DFT results

PBEsol gives Y2TeH4 in R-3m an elastic Debye temperature of 451.9 K.
HSE06 gives WNi3 in I4/mmm an elastic Debye temperature of 421.1 K.
rigid-ion Morse (force field) gives Ca2SiGeO6 in Fm-3m an elastic Debye temperature of 771.0 K.
r2SCAN predicts that V3Si5Ge in C2 has an elastic Debye temperature of 758.3 K.
PBEsol predicts that NaPtO6I in P312 has an elastic Debye temperature of 321.3 K.
PBEsol predicts that Mg2GaGe in P21/m has an elastic Debye temperature of 304.9 K.
PBEsol gives In3BAs4 in Cm an elastic Debye temperature of 270.8 K.
r2SCAN predicts that Mg2InNbO6 in R3 has an elastic Debye temperature of 589.2 K.
PBEsol gives TaNi5 in Cmmm an elastic Debye temperature of 439.4 K.
SevenNet-l3i5 (machine-learned potential) gives SrPbTe2 in P-31m an elastic Debye temperature of 155.6 K.
PBEsol predicts that SnGe3Si6 in Imm2 has an elastic Debye temperature of 422.2 K.
PET-OMat-S (machine-learned potential) predicts that BaMgZnSe3 in Cmcm has an elastic Debye temperature of 205.0 K.
MACE-MPA-0 (machine-learned potential) gives Li2CdI4 in Cmmm an elastic Debye temperature of 135.9 K.
PBEsol gives TiPdGe in P-6m2 an elastic Debye temperature of 378.9 K.
SevenNet-0 (machine-learned potential) gives Al3Ga3N3P2As in P1 (2/2 SL) an elastic Debye temperature of 368.5 K.
PBEsol predicts that BaCu4As2 in Cmmm has an elastic Debye temperature of 259.1 K.
PBEsol predicts that CaLaPdCu in F-43m has an elastic Debye temperature of 230.9 K.
PBEsol gives TiIr2Cu in P4/mmm an elastic Debye temperature of 390.9 K.
AM05 gives Au2In in I4/mmm an elastic Debye temperature of 142.2 K.
vdW-DF2 predicts that ZrGaAl2 in P4/mmm has an elastic Debye temperature of 347.2 K.
PBEsol predicts that Pb5CdS6 in P-3m1 has an elastic Debye temperature of 219.3 K.
PET-OMat-S (machine-learned potential) predicts that MnPd2Pt2Ni3 in I4mm (1/1 SL) has an elastic Debye temperature of 326.9 K.
PBEsol gives Rb2MgBr2Cl2 in I4/mmm an elastic Debye temperature of 182.3 K.
PBEsol predicts that Cu2HgSnSe2Te2 in C2 has an elastic Debye temperature of 193.4 K.